[revTPSS] L10 CoPt (P4/mmm): unit cell volume (Z = 1) = 26.01 Å³
[r2SCAN+rVV10] MnThO (P4/nmm): unit cell volume (6 atoms) = 121.4 Å³, volume per atom = 20.23 Å³
[PBEsol] Y6InBiO2 (Fm-3m): unit cell volume = 850.0 Å³, number of formula units Z = 4, volume per atom = 21.25 Å³
[r²SCAN] scandium aluminate (ScAlO3) (P2_1/m): unit cell volume (Z = 2) = 118.9 Å³, volume per atom = 11.89 Å³
[rev-vdW-DF2] MnSSe (P2/m): unit cell volume (Z = 2) = 110.9 Å³
[HSE06] CaAgSi3 (I4mm): unit cell volume = 188.2 Å³, number of formula units Z = 2
[r2SCAN+rVV10] Cs3O(PF6) (P4/mbm): unit cell volume = 421.7 Å³, number of formula units Z = 2
[r2SCAN+rVV10] CuNiCoSnS4 (I-4): unit cell volume = 301.8 Å³, number of formula units Z = 2
[r2SCAN+rVV10] C5H8N2O2 (Pnma): unit cell volume (68 atoms) = 584.1 Å³, volume per atom = 8.590 Å³
[r²SCAN] Cu3In2Bi (Amm2): unit cell volume = 235.9 Å³, number of formula units Z = 2
[PBE+D3(BJ)] GaB3N2Sb2 (Cm): unit cell volume = 237.8 Å³, number of formula units Z = 2
[PET-OMat-S (machine-learned potential)] Ni2AgGe (Fm-3m): unit cell volume = 212.6 Å³, number of formula units Z = 4, volume per atom = 13.29 Å³
[PBEsol] Ta3C2Si (P6_3/mmc): unit cell volume = 151.5 Å³, number of formula units Z = 2
[MACE-MPA-0 (machine-learned potential)] TaPd2Ga (P4/mmm): unit cell volume = 62.42 Å³, number of atoms in the cell = 4
[r²SCAN] SnSi3O8 (P3): unit cell volume = 209.8 Å³, number of atoms in the cell = 12
[BEEF-vdW] ordered Mg0.5Cd0.5S (P3m1): unit cell volume (4 atoms) = 99.38 Å³
[PET-OMAD-S (machine-learned potential)] cubic antiperovskite Ca3NSb: unit cell volume = 110.7 Å³, number of formula units Z = 1
[PET-OMat-S (machine-learned potential)] Mg2Ni3In (R-3m): unit cell volume (hexagonal axes) = 277.1 Å³, number of formula units Z = 3
[GFN1-xTB (tight binding)] SnCSi6 (Cm): unit cell volume = 316.0 Å³, number of formula units Z = 2
[PET-MAD-S 1.6 (machine-learned potential)] Zr2TiN3 (C2/m): unit cell volume = 271.6 Å³, number of atoms in the cell = 24
[r2SCAN+rVV10] ordered GaI0.8Br0.2 (I4): unit cell volume (20 atoms) = 669.4 Å³, volume per atom = 33.47 Å³
[r²SCAN] Cu2HfGa (P6_3/mmc): unit cell volume = 118.6 Å³, number of atoms in the cell = 8, volume per atom = 14.83 Å³
[LDA] HfRu (R-3m): unit cell volume (hexagonal axes) = 96.43 Å³, number of formula units Z = 3
[r²SCAN] CaZnUO5 (Pca2_1): unit cell volume = 865.9 Å³, number of formula units Z = 8